First-principles data

formula; space group; case; method; result; lab value
SrPt₂Al; Pnma, no. 62; -; DFT-r2SCAN; "hull distance 41 meV per atom; E_coh per atom 5.20 eV atom⁻¹; DOS(E_F) 0.31 per eV per atom; Sommerfeld constant without mass enhancement 2.92 mJ/(mol K²); theoretical density 9.87 g/cm³; ΔE_f with SOC -0.965 eV atom⁻¹"; -
MnTaMoO₆; P4₂nm, no. 102; -; r²SCAN+U; "vibrational contribution to the entropy at 50 K 10.8 J/(mol K); vibrational contribution to the entropy at 100 K 41.4 J/(mol K); vibrational contribution to the entropy at 200 K 112.5 J/(mol K); vibrational contribution to the entropy at 298 K 173.7 J/(mol K); vibrational contribution to the entropy at 600 K 308.7 J/(mol K); vibrational contribution to the entropy at 1000 K 418.5 J/(mol K)"; -
Pd2AuZn4; I4/mmm; -; DFT-r2SCAN; "hull distance 59 meV per atom; E_coh per atom 2.87 eV atom⁻¹; DOS(E_F) 0.28 per eV per atom; Sommerfeld constant without mass enhancement 4.62 mJ/(mol K²); theoretical density 10.08 g/cm³; ΔE_f with SOC -0.374 eV atom⁻¹"; -
TiAg; P4/mmm, no. 123; -; PBEsol+DMFT; coefficient of the T-linear term in the electronic heat capacity 8.100 mJ/(mol K²); -
Ca₃Ir₂Ga₂; Pbcm, no. 57; -; DFT-r2SCAN; "hull distance 0.0 meV per atom; E_coh per atom 4.39 eV atom⁻¹; DOS(E_F) 0.38 per eV per atom; Sommerfeld constant without mass enhancement 6.30 mJ/(mol K²); theoretical density 6.93 g/cm³; ΔE_f with SOC -0.633 eV atom⁻¹"; -
MnPt4CuGa2; P4/mmm; -; DFT-r2SCAN; "hull distance 53 meV per atom; E_coh per atom 5.01 eV atom⁻¹; DOS(E_F) 0.31 per eV per atom; Sommerfeld constant without mass enhancement 5.76 mJ/(mol K²); theoretical density 15 g/cm³; ΔE_f with SOC -0.542 eV atom⁻¹"; -
Y₂NiSi₂; C2/m, no. 12; -; DFT-r2SCAN; "hull distance 21 meV per atom; E_coh per atom 5.30 eV atom⁻¹; DOS(E_F) 0.46 per eV per atom; Sommerfeld constant without mass enhancement 5.40 mJ/(mol K²); theoretical density 5.14 g/cm³"; -
Ba6CaMg; I4/mmm; -; DFT-r2SCAN; "hull distance 40 meV per atom; E_coh per atom 1.99 eV atom⁻¹; DOS(E_F) 1.09 per eV per atom; Sommerfeld constant without mass enhancement 20.48 mJ/(mol K²); theoretical density 3.20 g/cm³"; -
La₂NiCu₃; Pmm2, no. 25; -; DFT-r2SCAN; "hull distance 6 meV per atom; E_coh per atom 4.24 eV atom⁻¹; DOS(E_F) 0.75 per eV per atom; Sommerfeld constant without mass enhancement 10.68 mJ/(mol K²); theoretical density 7.21 g/cm³"; -
Ca₃MgAu₄; P4/mmm, no. 123; -; DFT-r2SCAN; "hull distance 37 meV per atom; E_coh per atom 3.46 eV atom⁻¹; DOS(E_F) 0.56 per eV per atom; Sommerfeld constant without mass enhancement 10.64 mJ/(mol K²); theoretical density 8.80 g/cm³; ΔE_f with SOC -0.762 eV atom⁻¹"; -
Fe3GaSn2; P6/mmm; -; DFT-r2SCAN; "hull distance 86 meV per atom; E_coh per atom 3.89 eV atom⁻¹; DOS(E_F) 0.31 per eV per atom; Sommerfeld constant without mass enhancement 4.38 mJ/(mol K²); theoretical density 7.66 g/cm³; ΔE_f with SOC 0.003 eV atom⁻¹"; -
Zr₄BS₃; Cmmm, no. 65; -; DFT-r2SCAN; "hull distance 70 meV per atom; E_coh per atom 6.28 eV atom⁻¹; DOS(E_F) 0.38 per eV per atom; Sommerfeld constant without mass enhancement 7.20 mJ/(mol K²); theoretical density 5.61 g/cm³"; -
BaCu₂SnGe; P4/nmm, no. 129; -; DFT-r2SCAN; "hull distance 71 meV per atom; E_coh per atom 3.72 eV atom⁻¹; DOS(E_F) 0.48 per eV per atom; Sommerfeld constant without mass enhancement 5.70 mJ/(mol K²); theoretical density 7.02 g/cm³; ΔE_f with SOC -0.327 eV atom⁻¹"; -
TcH₃C₂O₂Cl₂; P1̄, no. 2; -; r²SCAN+rVV10; "vibrational contribution to the entropy at 50 K 21 J/(mol K); vibrational contribution to the entropy at 100 K 56 J/(mol K); vibrational contribution to the entropy at 200 K 120 J/(mol K); vibrational contribution to the entropy at 298 K 171 J/(mol K); vibrational contribution to the entropy at 600 K 283 J/(mol K); vibrational contribution to the entropy at 1000 K 385 J/(mol K)"; -
Ti₂Zn; Cmcm, no. 63; -; DFT-r2SCAN; "hull distance 50 meV per atom; E_coh per atom 3.74 eV atom⁻¹; DOS(E_F) 0.77 per eV per atom; Sommerfeld constant without mass enhancement 5.46 mJ/(mol K²); theoretical density 5.54 g/cm³"; -
Ge2SbTe4; C2/m; -; r²SCAN+rVV10; "hull distance 87 meV per atom; E_coh per atom 3.00 eV atom⁻¹; DOS(E_F) 0.36 per eV per atom; Sommerfeld constant without mass enhancement 5.95 mJ/(mol K²); theoretical density 6.12 g/cm³; ΔE_f with SOC -0.006 eV atom⁻¹"; Ge2SbTe4 (amorphous): density = 5.9 g/cm³ (film, X-ray reflectometry)
Zr₃Co₃Zn₂Hg; Amm2, no. 38; ordered Pm structure with 50% unlike-atom pairs; PBEsol+DMFT; coefficient of the T-linear term in the electronic heat capacity 25.209 mJ/(mol K²); -
Pd₅Si; Cm, no. 8; -; DFT-r2SCAN; "hull distance 63 meV per atom; E_coh per atom 4.55 eV atom⁻¹; DOS(E_F) 0.51 per eV per atom; Sommerfeld constant without mass enhancement 7.26 mJ/(mol K²); theoretical density 10.61 g/cm³"; Pd5Si (monoclinic, P21): density = 10.76 g/cm³ (calculated from X-ray cell)
BaP; Pbca; -; r²SCAN+rVV10; "vibrational contribution to the entropy at 50 K 12.4 J/(mol K); vibrational contribution to the entropy at 100 K 31.6 J/(mol K); vibrational contribution to the entropy at 200 K 59.6 J/(mol K); vibrational contribution to the entropy at 298 K 77.8 J/(mol K); vibrational contribution to the entropy at 600 K 111.6 J/(mol K); vibrational contribution to the entropy at 1000 K 136.8 J/(mol K)"; -
Sc3Pd2Al3Si; P-62m; -; DFT-r2SCAN; "hull distance 112 meV per atom; E_coh per atom 4.72 eV atom⁻¹; DOS(E_F) 0.33 per eV per atom; Sommerfeld constant without mass enhancement 6.93 mJ/(mol K²); theoretical density 4.81 g/cm³"; -
TaV2Mn3; P4/mmm; -; DFT-r2SCAN; "hull distance 40 meV per atom; E_coh per atom 4.65 eV atom⁻¹; DOS(E_F) 0.42 per eV per atom; Sommerfeld constant without mass enhancement 5.88 mJ/(mol K²); theoretical density 8.88 g/cm³; ΔE_f with SOC -0.155 eV atom⁻¹"; -
PtNi₇; Cmmm, no. 65; +2.4% equibiaxial strain in (001); PBEsol+DMFT; coefficient of the T-linear term in the electronic heat capacity 131.28 mJ/(mol K²); -
Sr2CaMoO6; P21/c; -; DFT-r2SCAN; "vibrational contribution to the entropy at 50 K 17 J/(mol K); vibrational contribution to the entropy at 100 K 62 J/(mol K); vibrational contribution to the entropy at 200 K 153 J/(mol K); vibrational contribution to the entropy at 298 K 226 J/(mol K); vibrational contribution to the entropy at 600 K 381 J/(mol K); vibrational contribution to the entropy at 1000 K 503 J/(mol K)"; -
Ti2Sn; Pnma; -; DFT-r2SCAN; "hull distance 0.0 meV per atom; E_coh per atom 4.59 eV atom⁻¹; DOS(E_F) 0.55 per eV per atom; Sommerfeld constant without mass enhancement 3.87 mJ/(mol K²); theoretical density 6.43 g/cm³; ΔE_f with SOC -0.384 eV atom⁻¹"; -
VFe₅Ni₆; C2/m, no. 12; -; DFT-r2SCAN; "hull distance 20 meV per atom; E_coh per atom 4.77 eV atom⁻¹; DOS(E_F) 0.54 per eV per atom; Sommerfeld constant without mass enhancement 15.4 mJ/(mol K²); theoretical density 8.38 g/cm³"; -
TaCo; P6₃/mmc, no. 194; (101̄0) surface plane, 4.3 Å slab; PBEsol+DMFT; coefficient of the T-linear term in the electronic heat capacity 19.240 mJ/(mol K²); -
Ho2Mo2C3; C2/m; -; DFT-r2SCAN; "hull distance 0.0 meV per atom; DOS(E_F) 0.22 per eV per atom; Sommerfeld constant without mass enhancement 3.57 mJ/(mol K²); theoretical density 9.07 g/cm³"; -
lithium metaantimonate (LiSbO3); Pnna, no. 52; -; DFT-r2SCAN; "heat capacity at 50 K and constant volume 9.0 J/(mol K); heat capacity at 100 K and constant volume 31.0 J/(mol K); heat capacity at 200 K and constant volume 68.5 J/(mol K); heat capacity at 298 K and constant volume 90.5 J/(mol K); heat capacity at 600 K and constant volume 114.0 J/(mol K); heat capacity at 1000 K and constant volume 120.5 J/(mol K)"; -
B19 TiPt; -; -; PBEsol+DMFT; coefficient of the T-linear term in the electronic heat capacity 5.732 mJ/(mol K²); -
La₃CuAg₂; Cmmm, no. 65; -; DFT-r2SCAN; "hull distance 26 meV per atom; E_coh per atom 3.78 eV atom⁻¹; DOS(E_F) 0.72 per eV per atom; Sommerfeld constant without mass enhancement 10.26 mJ/(mol K²); theoretical density 7.27 g/cm³"; -
CuPdRhSe₄; Imma, no. 74; -; DFT-r2SCAN; "hull distance 0.0 meV per atom; E_coh per atom 3.77 eV atom⁻¹; DOS(E_F) 0.32 per eV per atom; Sommerfeld constant without mass enhancement 5.18 mJ/(mol K²); theoretical density 6.98 g/cm³"; -
vanadium hemicarbide (V2C); P3̄m1, no. 164; -; r²SCAN, harmonic; "high-to-low edge ratio of the lowest-lying vibrational band gap at the r2SCAN level (1 if no gap opens) 1.58; zero-point energy (ZPE) calculated with r2SCAN 75.4 meV per atom; S_vib(298 K, r2SCAN) 46.5 J/(mol K)"; V2C (phase not stated): standard entropy = 59.83 J/(mol K) (298 K)